First-principles data

MgSc2Ni intermetallic (space group No. 123) by SCAN+rVV10 -> conventional cell volume (4 atoms) 76.94 Å³
InNbO4 (space group Pnc2) by DFT (r2SCAN) -> conventional cell volume (12 atoms) 145.9 Å³
lead zinc telluride Pb3ZnTe4 (space group No. 166) by MACE-MPA-0 (machine-learned potential) -> conventional cell volume (hexagonal axes) 773.9 Å³, number of formula units Z 3
HgZn3Te4 (space group R3m) by Stillinger-Weber (force field) -> conventional cell volume (hexagonal axes, 24 atoms) 710.9 Å³
NiCaSiGe2 (space group No. 107) by DFT (r2SCAN) -> conventional cell volume 173.6 Å³, number of atoms in the cell 10
Ga2In2SeTe3 (space group No. 25) by MACE-MPA-0 (machine-learned potential) -> conventional cell volume 219.5 Å³, number of formula units Z 1
ordered ZnS0.4Se0.4Te0.2 (space group No. 44) by DFT (r2SCAN) -> conventional cell volume 449.9 Å³, number of atoms in the cell 20, volume per atom 22.49 Å³
TlMoOI4 (space group No. 5) by r²SCAN+rVV10 (remark: not the ground state) -> conventional cell volume (Z = 2) 448.0 Å³
RbClF6 (space group R-3m) by DFT-PBEsol (remark: doubtful: two programs disagree under PBEsol) -> conventional cell volume (hexagonal axes, 24 atoms) 387.6 Å³
strontium aluminum osmium oxide Sr2AlOsO6 (space group No. 225) by hybrid DFT (HSE06) -> conventional cell volume 457.2 Å³, number of atoms in the cell 40
SnCd2GeAs4 (space group No. 39) by PET-OMat-S (machine-learned potential) -> conventional cell volume 902.5 Å³, number of formula units Z 4
rhodium copper zinc antimonide RhCuZn2Sb2 (space group No. 122) by r²SCAN+rVV10 -> conventional cell volume (Z = 4) 439.7 Å³
ordered Cd0.5Zn0.5Te (space group No. 122) by DFT (r2SCAN) -> conventional cell volume (16 atoms) 507.4 Å³, volume per atom 31.71 Å³
Ba2Rh (space group P63mc) by hybrid DFT (HSE06) -> conventional cell volume 263.4 Å³, number of atoms in the cell 6, volume per atom 43.90 Å³
Y2PdAl6 (space group P-3m1) by optB88-vdW -> conventional cell volume 172.8 Å³, number of formula units Z 1
sodium protactinium ruthenium phosphide NaPaRu8P24 (space group No. 200) by DFT (r2SCAN) -> conventional cell volume (34 atoms) 520.5 Å³
rubidium potassium iodide Rb3K2I5 (space group No. 71) by DFT (LDA) -> conventional cell volume 795.6 Å³, number of formula units Z 2
SnGeSe4 (space group No. 112) by MACE-MPA-0 (machine-learned potential) -> conventional cell volume 367.1 Å³, number of formula units Z 2
InBSb2 (space group R3m) by DFT-PBE -> conventional cell volume (hexagonal axes) 325.3 Å³, number of formula units Z 3
orthorhombic perovskite strontium hafnate (space group No. 62) by DFT (r2SCAN) -> conventional cell volume 273.0 Å³, number of formula units Z 4
Co(PO2Cl2)Cl·H2O (space group No. 14) by r²SCAN+U+rVV10 -> conventional cell volume (40 atoms) 593.2 Å³
zincblende SiGe (space group No. 216) by DFT (r2SCAN) -> conventional cell volume 170.4 Å³, number of formula units Z 4
lanthanum gold tin selenide La3AuSnSe7 (space group No. 173) by r²SCAN+rVV10 -> conventional cell volume (24 atoms) 636.0 Å³
Zn8Sn3GeO16 (space group Cm) by MACE-MPA-0 (machine-learned potential) -> conventional cell volume 665.2 Å³, number of formula units Z 2